Computed values

Crystal & Space group & Case & Method & Remark & Result \\
\hline
Sn$_{3}$SeS$_{2}$ & P$\bar{3}$m1 & mobile holes (h⁺) & r2SCAN + SOC & The undoped crystal's own electrons and holes change the coefficient by 10 μV/K or more up to 10¹⁹ per cm³ at 300 K, up to 10²⁰ at 600 K and up to 10²⁰ at 900 K, and the second set's often at heavier doping and lower temperature too. Those values, of which some even have their sign reversed, hang on the gap, and on giving electrons and holes the same relaxation time. r2SCAN usually makes a gap too narrow. HSE06 gives these bands a gap of 0.16 eV & S at carrier concentration 1e+18 cm⁻³ and T = 900 K -15 uV/K; S at carrier concentration 1e+19 cm⁻³ and T = 900 K 6 uV/K; S at carrier concentration 1e+20 cm⁻³ and T = 900 K 136 uV/K; S at carrier concentration 1e+21 cm⁻³ and T = 900 K 98 uV/K \\
Ba$_{3}$Ge$_{6}$O$_{12}$N$_{2}$ & P$\bar{3}$ & electron transport & HSE06 + SOC & - & S at carrier concentration 1e+18 cm⁻³ and T = 900 K -522 uV/K; S at carrier concentration 1e+19 cm⁻³ and T = 900 K -325 uV/K; S at carrier concentration 1e+20 cm⁻³ and T = 900 K -146 uV/K \\
orthorhombic-I ZrO$_{2}$ & - & electron transport & r2SCAN + SOC & - & S at carrier concentration 1e+18 cm⁻³ and T = 900 K -774 uV/K; S at carrier concentration 1e+19 cm⁻³ and T = 900 K -576 uV/K; S at carrier concentration 1e+20 cm⁻³ and T = 900 K -378 uV/K; S at carrier concentration 1e+21 cm⁻³ and T = 900 K -184 uV/K \\
Ruddlesden–Popper Sr$_{3}$Ti$_{2}$O$_{7}$ & I4/mmm & mobile holes (h⁺) & HSE06 + SOC & - & S at carrier concentration 1e+18 cm⁻³ and T = 900 K 846 uV/K; S at carrier concentration 1e+19 cm⁻³ and T = 900 K 648 uV/K; S at carrier concentration 1e+20 cm⁻³ and T = 900 K 451 uV/K; S at carrier concentration 1e+21 cm⁻³ and T = 900 K 262 uV/K \\
Zn$_{2}$SnSiN$_{4}$ & I$\bar{4}$ & electron transport & r2SCAN + SOC & - & S at carrier concentration 1e+18 cm⁻³ and T = 900 K -443 uV/K; S at carrier concentration 1e+19 cm⁻³ and T = 900 K -251 uV/K; S at carrier concentration 1e+20 cm⁻³ and T = 900 K -96 uV/K \\
Sr$_{3}$W$_{2}$O$_{9}$ & C2/c & mobile holes (h⁺) & HSE06 + SOC & - & S at carrier concentration 1e+18 cm⁻³ and T = 900 K 818 uV/K; S at carrier concentration 1e+19 cm⁻³ and T = 900 K 619 uV/K; S at carrier concentration 1e+20 cm⁻³ and T = 900 K 421 uV/K; S at carrier concentration 1e+21 cm⁻³ and T = 900 K 224 uV/K \\
GeBr2F10 & P21/c & holes & r2SCAN + SOC & The holes are so heavy that they may hop rather than move in bands, which the calculation assumes & S at carrier concentration 1e+18 cm⁻³ and T = 900 K 851 uV/K; S at carrier concentration 1e+19 cm⁻³ and T = 900 K 652 uV/K; S at carrier concentration 1e+20 cm⁻³ and T = 900 K 454 uV/K; S at carrier concentration 1e+21 cm⁻³ and T = 900 K 253 uV/K \\
ScRh$_{3}$C & Pm$\bar{3}$m & mobile holes (h⁺) & r2SCAN + SOC & The undoped crystal's own electrons and holes change the coefficient by 10 μV/K or more up to 10²⁰ per cm³ at 300 K, up to 10²¹ at 600 K and up to 10²¹ at 900 K, and the second set's often at heavier doping and lower temperature too. Those values hang on the overlap, and on giving electrons and holes the same relaxation time. r2SCAN can close a real gap. HSE06 gives these bands no gap & S at carrier concentration 1e+18 cm⁻³ and T = 900 K 37 uV/K; S at carrier concentration 1e+19 cm⁻³ and T = 900 K 39 uV/K; S at carrier concentration 1e+20 cm⁻³ and T = 900 K 50 uV/K; S at carrier concentration 1e+21 cm⁻³ and T = 900 K 118 uV/K \\
ErSCl & Pmmn & mobile holes (h⁺) & HSE06 hybrid DFT & - & S at carrier concentration 1e+18 cm⁻³ and T = 900 K 700 uV/K; S at carrier concentration 1e+19 cm⁻³ and T = 900 K 502 uV/K; S at carrier concentration 1e+20 cm⁻³ and T = 900 K 306 uV/K; S at carrier concentration 1e+21 cm⁻³ and T = 900 K 124 uV/K \\
ThGeTe & I4/mmm & mobile holes (h⁺) & r2SCAN + SOC & The undoped crystal's own electrons and holes change the coefficient by 10 μV/K or more up to 10²⁰ per cm³ at 300 K, up to 10²¹ at 600 K and up to 10²¹ at 900 K, and the second set's often at heavier doping and lower temperature too. Those values, of which some even have their sign reversed, hang on the overlap, and on giving electrons and holes the same relaxation time. r2SCAN can close a real gap. HSE06 gives these bands no gap & S at carrier concentration 1e+18 cm⁻³ and T = 900 K -12 uV/K; S at carrier concentration 1e+19 cm⁻³ and T = 900 K -12 uV/K \\
tetragonal scheelite BiVO4 & I41/a & electrons & r2SCAN + SOC & - & S at carrier concentration 1e+18 cm⁻³ and T = 900 K -780 uV/K; S at carrier concentration 1e+19 cm⁻³ and T = 900 K -582 uV/K; S at carrier concentration 1e+20 cm⁻³ and T = 900 K -384 uV/K; S at carrier concentration 1e+21 cm⁻³ and T = 900 K -187 uV/K \\
CaBi$_{6}$O$_{4}$(PO$_{4}$)$_{4}$ & P$\bar{1}$ & mobile holes (h⁺) & HSE06 + SOC & The holes are so heavy that they may hop rather than move in bands, which the calculation assumes & S at carrier concentration 1e+18 cm⁻³ and T = 900 K 815 uV/K; S at carrier concentration 1e+19 cm⁻³ and T = 900 K 617 uV/K; S at carrier concentration 1e+20 cm⁻³ and T = 900 K 419 uV/K; S at carrier concentration 1e+21 cm⁻³ and T = 900 K 222 uV/K \\
V$_{2}$O$_{5}$ & C2/m & electron transport & HSE06 + SOC & - & S at carrier concentration 1e+18 cm⁻³ and T = 900 K -784 uV/K; S at carrier concentration 1e+19 cm⁻³ and T = 900 K -586 uV/K; S at carrier concentration 1e+20 cm⁻³ and T = 900 K -388 uV/K; S at carrier concentration 1e+21 cm⁻³ and T = 900 K -193 uV/K \\
AlTaO$_{4}$ & C2/m & mobile holes (h⁺) & r2SCAN + SOC & - & S at carrier concentration 1e+18 cm⁻³ and T = 900 K 850 uV/K; S at carrier concentration 1e+19 cm⁻³ and T = 900 K 652 uV/K; S at carrier concentration 1e+20 cm⁻³ and T = 900 K 454 uV/K; S at carrier concentration 1e+21 cm⁻³ and T = 900 K 259 uV/K \\
K3Si(NO3)F6 & P63/mmc & electrons & HSE06 + SOC & The electrons are so heavy that they may hop rather than move in bands, which the calculation assumes & S at carrier concentration 1e+18 cm⁻³ and T = 900 K -758 uV/K; S at carrier concentration 1e+19 cm⁻³ and T = 900 K -559 uV/K; S at carrier concentration 1e+20 cm⁻³ and T = 900 K -360 uV/K; S at carrier concentration 1e+21 cm⁻³ and T = 900 K -157 uV/K \\
Ag$_{2}$Ga$_{2}$TeS$_{3}$ & C2 & electron transport & r2SCAN + SOC & - & S at carrier concentration 1e+18 cm⁻³ and T = 900 K -408 uV/K; S at carrier concentration 1e+19 cm⁻³ and T = 900 K -219 uV/K; S at carrier concentration 1e+20 cm⁻³ and T = 900 K -80 uV/K \\
C$_{2}$H$_{6}$N$_{4}$NaO$_{4}$P & C2/c & mobile holes (h⁺) & r2SCAN + SOC & The holes are so heavy that they may hop rather than move in bands, which the calculation assumes & S at carrier concentration 1e+18 cm⁻³ and T = 900 K 783 uV/K; S at carrier concentration 1e+19 cm⁻³ and T = 900 K 585 uV/K; S at carrier concentration 1e+20 cm⁻³ and T = 900 K 386 uV/K; S at carrier concentration 1e+21 cm⁻³ and T = 900 K 183 uV/K \\
Ti(PO4)F & C2/c & electrons & r2SCAN + SOC & - & S at carrier concentration 1e+18 cm⁻³ and T = 900 K -824 uV/K; S at carrier concentration 1e+19 cm⁻³ and T = 900 K -626 uV/K; S at carrier concentration 1e+20 cm⁻³ and T = 900 K -428 uV/K; S at carrier concentration 1e+21 cm⁻³ and T = 900 K -233 uV/K \\
BaSbO$_{2}$Cl & Cmcm & mobile holes (h⁺) & HSE06 + SOC & - & S at carrier concentration 1e+18 cm⁻³ and T = 900 K 768 uV/K; S at carrier concentration 1e+19 cm⁻³ and T = 900 K 570 uV/K; S at carrier concentration 1e+20 cm⁻³ and T = 900 K 372 uV/K; S at carrier concentration 1e+21 cm⁻³ and T = 900 K 174 uV/K \\
ZnBeS$_{2}$ & Pmn2$_{1}$ & electron transport & r2SCAN + SOC & - & S at carrier concentration 1e+18 cm⁻³ and T = 900 K -589 uV/K; S at carrier concentration 1e+19 cm⁻³ and T = 900 K -394 uV/K; S at carrier concentration 1e+20 cm⁻³ and T = 900 K -216 uV/K; S at carrier concentration 1e+21 cm⁻³ and T = 900 K -85 uV/K \\
YVO4 & I41/amd & holes & r2SCAN + SOC & - & S at carrier concentration 1e+18 cm⁻³ and T = 900 K 872 uV/K; S at carrier concentration 1e+19 cm⁻³ and T = 900 K 673 uV/K; S at carrier concentration 1e+20 cm⁻³ and T = 900 K 475 uV/K; S at carrier concentration 1e+21 cm⁻³ and T = 900 K 280 uV/K \\
Rb$_{2}$KYF$_{6}$ & P2$_{1}$/c & mobile holes (h⁺) & HSE06 + SOC & The holes are so heavy that they may hop rather than move in bands, which the calculation assumes & S at carrier concentration 1e+18 cm⁻³ and T = 900 K 956 uV/K; S at carrier concentration 1e+19 cm⁻³ and T = 900 K 758 uV/K; S at carrier concentration 1e+20 cm⁻³ and T = 900 K 559 uV/K; S at carrier concentration 1e+21 cm⁻³ and T = 900 K 362 uV/K \\
RbPt2S3 & R-3m & electrons & r2SCAN + SOC & - & S at carrier concentration 1e+18 cm⁻³ and T = 900 K -676 uV/K; S at carrier concentration 1e+19 cm⁻³ and T = 900 K -483 uV/K; S at carrier concentration 1e+20 cm⁻³ and T = 900 K -287 uV/K; S at carrier concentration 1e+21 cm⁻³ and T = 900 K -108 uV/K \\
PtSeO$_{3}$ & P2$_{1}$/m & mobile holes (h⁺) & HSE06 + SOC & - & S at carrier concentration 1e+18 cm⁻³ and T = 900 K 808 uV/K; S at carrier concentration 1e+19 cm⁻³ and T = 900 K 610 uV/K; S at carrier concentration 1e+20 cm⁻³ and T = 900 K 412 uV/K; S at carrier concentration 1e+21 cm⁻³ and T = 900 K 216 uV/K \\
Sc$_{2}$O$_{2}$S & P$\bar{3}$m1 & mobile holes (h⁺) & HSE06 + SOC & - & S at carrier concentration 1e+18 cm⁻³ and T = 900 K 718 uV/K; S at carrier concentration 1e+19 cm⁻³ and T = 900 K 520 uV/K; S at carrier concentration 1e+20 cm⁻³ and T = 900 K 323 uV/K; S at carrier concentration 1e+21 cm⁻³ and T = 900 K 132 uV/K \\
Sr5As4 & Cmce & holes & HSE06 + SOC & - & S at carrier concentration 1e+18 cm⁻³ and T = 900 K 380 uV/K; S at carrier concentration 1e+19 cm⁻³ and T = 900 K 431 uV/K; S at carrier concentration 1e+20 cm⁻³ and T = 900 K 238 uV/K; S at carrier concentration 1e+21 cm⁻³ and T = 900 K 62 uV/K \\
InSb2S4F & C2/m & electrons & r2SCAN + SOC & - & S at carrier concentration 1e+18 cm⁻³ and T = 900 K -586 uV/K; S at carrier concentration 1e+19 cm⁻³ and T = 900 K -389 uV/K; S at carrier concentration 1e+20 cm⁻³ and T = 900 K -203 uV/K; S at carrier concentration 1e+21 cm⁻³ and T = 900 K -74 uV/K \\
Ag$_{3}$TaTe$_{4}$ & P$\bar{4}$3m & electron transport & r2SCAN + SOC & The undoped crystal's own electrons and holes change the coefficient by 10 μV/K or more up to 10¹⁸ per cm³ at 900 K, and the second set's often at heavier doping and lower temperature too. Those values hang on the gap, and on giving electrons and holes the same relaxation time. r2SCAN usually makes a gap too narrow. HSE06 gives these bands a gap of 1.75 eV & S at carrier concentration 1e+18 cm⁻³ and T = 900 K -713 uV/K; S at carrier concentration 1e+19 cm⁻³ and T = 900 K -535 uV/K; S at carrier concentration 1e+20 cm⁻³ and T = 900 K -337 uV/K; S at carrier concentration 1e+21 cm⁻³ and T = 900 K -144 uV/K \\
BaMgH$_{4}$ & Cmcm & electron transport & HSE06 + SOC & - & S at carrier concentration 1e+18 cm⁻³ and T = 900 K -696 uV/K; S at carrier concentration 1e+19 cm⁻³ and T = 900 K -499 uV/K; S at carrier concentration 1e+20 cm⁻³ and T = 900 K -306 uV/K; S at carrier concentration 1e+21 cm⁻³ and T = 900 K -142 uV/K \\
Ba$_{2}$GaSnAs & P2$_{1}$/m & electron transport & HSE06 + SOC & - & S at carrier concentration 1e+18 cm⁻³ and T = 900 K 41 uV/K; S at carrier concentration 1e+20 cm⁻³ and T = 900 K -208 uV/K; S at carrier concentration 1e+21 cm⁻³ and T = 900 K -99 uV/K \\
Bi$_{2}$Sn$_{5}$S$_{8}$ & P$\bar{3}$m1 & mobile holes (h⁺) & r2SCAN + SOC & The undoped crystal's own electrons and holes change the coefficient by 10 μV/K or more up to 10²⁰ per cm³ at 300 K, up to 10²⁰ at 600 K and up to 10²⁰ at 900 K, and the second set's often at heavier doping and lower temperature too. Those values hang on the overlap, and on giving electrons and holes the same relaxation time. r2SCAN can close a real gap. HSE06 gives these bands no gap & S at carrier concentration 1e+18 cm⁻³ and T = 900 K 46 uV/K; S at carrier concentration 1e+19 cm⁻³ and T = 900 K 47 uV/K; S at carrier concentration 1e+20 cm⁻³ and T = 900 K 59 uV/K; S at carrier concentration 1e+21 cm⁻³ and T = 900 K 64 uV/K \\
DyCuSn & P6$_{3}$mc & mobile holes (h⁺) & r2SCAN + SOC & The undoped crystal's own electrons and holes change the coefficient by 10 μV/K or more up to 10²⁰ per cm³ at 300 K, up to 10²⁰ at 600 K and up to 10²¹ at 900 K, and the second set's often at heavier doping and lower temperature too. Those values, of which some even have their sign reversed, hang on the overlap, and on giving electrons and holes the same relaxation time. r2SCAN can close a real gap. In the DFT code and without spin-orbit coupling, HSE06 gives these bands no gap & S at carrier concentration 1e+18 cm⁻³ and T = 900 K -31 uV/K; S at carrier concentration 1e+19 cm⁻³ and T = 900 K -31 uV/K; S at carrier concentration 1e+20 cm⁻³ and T = 900 K -29 uV/K; S at carrier concentration 1e+21 cm⁻³ and T = 900 K 10 uV/K \\